Computed values

| Formula | Symmetry | System | Theory | Remark | Seebeck coefficient α for a doping density of 1e+18/cm³ at 300 K [μV/K] | Seebeck coefficient α for a doping density of 1e+19/cm³ at 300 K [μV/K] | Seebeck coefficient α for a doping density of 1e+20/cm³ at 300 K [μV/K] | Seebeck coefficient α for a doping density of 1e+21/cm³ at 300 K [μV/K] |
|---|---|---|---|---|---|---|---|---|
| barium hexafluorostannate | R-3 | holes in the valence band | HSE06 with spin–orbit coupling | The holes are so heavy that they may hop rather than move in bands, which the calculation assumes | 898 | 700 | 502 | 303 |